DFT results

SrPd2InGa2 in P-3m1 | DFT-r2SCAN | calculated bandgap energy 0.0 eV
Ba3Sc2O5S in #123, for T = 300 K | DFT-r2SCAN | phonon frequency below which 50% of the heat is carried for a grain size of 100 nm 111 cm⁻¹ | phonon frequency below which 90% of the heat is carried for a grain size of 100 nm 349 cm⁻¹